DFT results

| Formula | Space group | Case | Functional | Remark | Result |
|---|---|---|---|---|---|
| C22H24Cl2Cu2F2N4O12 | P-1 | - | r2SCAN+rVV10 | - | energy above hull 488 meV/atom; cohesive energy 4.53 eV/atom; density 2.04 g/cm³ |
| (110)-oriented HKMnO10P3 surface | C2/c | terminated by half a layer of MnH over K, from the bulk band edges | r2SCAN+U | - | surface electron affinity 5.39 eV |
| Ba2InGaO5 | Cmc21 | - | r2SCAN meta-GGA | - | nearest neighbours (Ga–O) 1.81 Å; nearest neighbours (In–O) 2.10 Å; nearest neighbours (Ba–O) 2.65 Å |
| Ca-Zr-Bi compound CaZrBi2 | C2/m | - | r2SCAN meta-GGA | - | density of states within about 0.4 eV of the Fermi level 0.267 states/eV per atom |
| strontium gallium aluminum telluride Sr2GaAlTe5 | Cmc2_1 | - | r2SCAN+rVV10 | - | quadrupole coupling size (Al) 1.95 MHz; highest NQR line (Al) 0.539 MHz |
| Sb2Se3 (antimony triselenide) | C2/m | conduction electrons | r2SCAN + SOC | The undoped crystal's own electrons and holes change the coefficient by 10 μV/K or more up to 10¹⁸ per cm³ at 600 K and up to 10¹⁹ at 900 K, and the second set's often at heavier doping and lower temperature too. Those values hang on the gap, and on giving electrons and holes the same relaxation time. r2SCAN usually makes a gap too narrow. HSE06 gives these bands a gap of 0.75 eV | Seebeck coefficient at 900 K (doping 1e+18 per cm³) -238 μV/K; Seebeck coefficient at 900 K (doping 1e+19 per cm³) -359 μV/K; Seebeck coefficient at 900 K (doping 1e+20 per cm³) -231 μV/K; Seebeck coefficient at 900 K (doping 1e+21 per cm³) -70 μV/K |
| theta-Al2O3 | C2/m | - | r2SCAN meta-GGA | - | net magnetic moment 0.00 μB/atom |
| W2Mn5AlB2 | P4/mbm | - | r2SCAN meta-GGA | - | states at Fermi level with spin-orbit coupling 0.53 per eV per atom; cohesive energy with spin-orbit coupling 4.88 eV/atom |
| Pd2Se3 | Pmmn | - | HSE06 hybrid DFT | - | theoretical band gap 0.89 eV |
| HgTe0.486S0.514 | F-43m | random alloy | r2SCAN+rVV10 | - | mean nearest neighbour distances (Hg–Te) 2.81 Å; mean nearest neighbour distances (Hg–S) 2.58 Å |
| lanthanum copper germanide LaCuGe | P6_3/mmc | - | r2SCAN meta-GGA | - | states at the Fermi level per eV per atom of its element (La 5d) 0.36; states at the Fermi level per eV per atom of its element (La 4f) 0.019; states at the Fermi level per eV per atom of its element (Cu 3d) 0.040; states at the Fermi level per eV per atom of its element (Ge 4s) 0.002; states at the Fermi level per eV per atom of its element (Ge 4p) 0.088 |
| BaNi3 | R-3m | - | r2SCAN meta-GGA | - | log moment slope with log volume 5.77; hydrostatic bulk modulus 75.2 GPa |
| Fe-Rh-Zn-Al compound Fe2Rh4ZnAl | P4/mmm | - | r2SCAN meta-GGA | - | reflectance (450 nm) 61 %; reflectance (550 nm) 59 %; reflectance (633 nm) 57 %; reflectance (650 nm) 57 % |
| F2O4V3 | P2_1 | - | r2SCAN+U | - | theoretical least direct gap 0.44 eV |
| SrCa3O12 | C2 | - | SevenNet-l3i5 (machine-learned potential) | - | lowest optical phonon at the zone centre (negative if imaginary) 86.11 cm⁻¹ |
| (021)-oriented Cu2SiTe3 surface | Cc | terminated by half a layer of Te over Cu, Te and Cu, from the bulk band edges | r2SCAN+rVV10 | - | surface electron affinity 4.42 eV |
| Er-Cd compound ErCd3 | Cmcm | - | r2SCAN meta-GGA | - | absorption of a small sphere in water (400 to 700 nm) 19 μm²/μm³; absorption of a small sphere in water (700 to 1350 nm) 5.1 μm²/μm³ |
| Sc-Mg-Pd-Pt compound Sc5Mg2Pd2Pt | P4/mbm | - | r2SCAN meta-GGA | - | states at the Fermi level per eV per atom of its element (Sc 3d) 0.91; states at the Fermi level per eV per atom of its element (Pd 4d) 0.071; states at the Fermi level per eV per atom of its element (Pt 5d) 0.14 |
| MnZn6Ga6 | C2/m | - | GGA-PBEsol | - | volume 15.4 Å³/atom |
| Pna21 LiB3O5(100) on R-3c RhF3(01-12) | - | - | r2SCAN+rVV10 with HSE06 band edges | - | valence offset (film less substrate) -1.90 eV; conduction offset (film less substrate) 3.32 eV |
| ScIn7 | Fm-3m | - | r2SCAN meta-GGA | - | field gradient Vzz (Sc) 0.00 ×10²¹ V/m² |
| barium cobalt rhenium oxide Ba2CoReO6 | Fm-3m | - | r2SCAN+U | - | mean Bader basin volume (Ba) 20.9 Å³; mean Bader basin volume (Co) 9.1 Å³; mean Bader basin volume (Re) 9.1 Å³; mean Bader basin volume (O) 12.1 Å³ |
| LuH2I | R-3m | - | MACE-MPA-0+D3(BJ) (machine-learned potential) | - | elastic constant C44 13.44 GPa; Poisson's ratio (Hill average) 0.219 |
| Y-Sc-Ru compound Y3ScRu8 | R3m | - | r2SCAN meta-GGA | - | resistivity times mean free path along worst axis 17.7 ×10⁻¹⁶ Ω m²; spin polarisation of current -24 % |